Simulation summary

## kyanite (Al2SiO5) (#2), temperature: 300
DFT-r2SCAN results
maximum directional lattice thermal conductivity at 300 K from the Boltzmann transport equation with r2SCAN: 26.76 W/m-K
isotopically pure average lattice thermal conductivity at 300 K (r2SCAN, BTE): 23.37 W/m-K
four-phonon scattering rate of heat-carrying phonons normalized to their total rate at 300 K (Boltzmann equation, r2SCAN functional): 2.1 %
phonon mean free path at which the normalized cumulative κ_L reaches 0.5 (BTE with r2SCAN, T = 300 K): 86.8 nm
phononic thermal conductivity κ_ph parallel to the crystallographic a axis at 300 K from the BTE at the r2SCAN level: 21.55 W/m-K
r2SCAN lattice thermal conductivity κ_L in the b direction at 300 K from the phonon Boltzmann equation: 24.19 W/m-K
observed: thermal conductivity 17.4 W/(m K) (kyanite, polycrystal, 298 K)

## rhombohedral KNaRuOsO6 (#148)
r²SCAN+rVV10 results
wavenumber of the most intense infrared absorption band: 487 cm-1
IR intensity of the strongest mode: 7725 km/mol per formula unit
total IR intensity per unit volume: 84.31 km/mol per Å³
strength of the most intense infrared absorption line normalised to the summed strength of all lines: 69 %
highest Γ-point phonon frequency without LO–TO splitting: 651 cm-1

## β-Si3N4 (P63/m), Ag substituting for Si, 1 in 18
DFT-r2SCAN results
ΔE_sub: 10.50 eV

## hexagonal Y8Ru (#189)
DFT-r2SCAN results
ħω_p: 1.38 eV
RMS Fermi velocity: 1.62 ×10⁵ m/s
interconnect figure of merit ρλ: 44.6 ×10⁻¹⁶ Ω m²
smallest principal plasma frequency: 1.00 eV
highest plasma frequency ω_p in any direction: 1.93 eV
ρλ product along the best axis: 23.6 ×10⁻¹⁶ Ω m²

## GeSb2Te4 (R3m)
GW (G₀W₀@HSE06) results
theoretical E_gap: 0.43 eV

## cubic Eu3InO (#221)
r²SCAN+rVV10 results
orbital-resolved DOS at E_F for Eu 5d (eV⁻¹ per Eu atom): 0.71
orbital-resolved DOS at E_F for Eu 4f (eV⁻¹ per Eu atom): 1.60
orbital-resolved DOS at E_F for In 5s (eV⁻¹ per In atom): 0.017
orbital-resolved DOS at E_F for In 5p (eV⁻¹ per In atom): 1.78
orbital-resolved DOS at E_F for O 2p (eV⁻¹ per O atom): 0.042

## NbC on AlN(000-1)
DFT-r2SCAN results
interfacial energy γ: 1.37 J/m2

## tetragonal La4Rh2Pd (#122)
DFT-r2SCAN results
ħω_p: 1.47 eV
RMS Fermi velocity: 3.79 ×10⁵ m/s
interconnect figure of merit ρλ: 94.1 ×10⁻¹⁶ Ω m²
smallest principal plasma frequency: 1.38 eV
highest plasma frequency ω_p in any direction: 1.52 eV
ρλ product along the best axis: 91.8 ×10⁻¹⁶ Ω m²